DFT results

According to PBEsol, NiCo2O3 (P-3m1) (remark: not the ground state; doubtful) has a total magnetic moment of 5.8 μB per formula unit.
At the HSE06 level, SrCu2ZnO4 (P4/mmm) shows a net magnetic moment of 0.00 μB/formula unit.
At the r²SCAN+rVV10 level, PtCd8Hg7Te8S8 (P1) shows a magnetic moment of 0.00 μB per formula unit.
At the r²SCAN+rVV10 level, RbTaOCl4 (Pmn21) shows a net moment per formula unit of 0.00 μB.
At the rev-vdW-DF2 level, Ta2TeSe3 (P3m1) shows a net magnetic moment of 0.00 μB per formula unit.
At the PBEsol level, Z-phase TaCrN (P4/nmm) shows a magnetic moment per formula unit of 0.00 μB.
At the r²SCAN level, Sn2PtFeLa (I-4m2) (remark: another spin order may be lower) shows a net magnetic moment of 2.92 μB per formula unit.
According to r²SCAN, Ti4Sr4O11 (Pmm2) has a total magnetic moment per formula unit of 1.86 μB.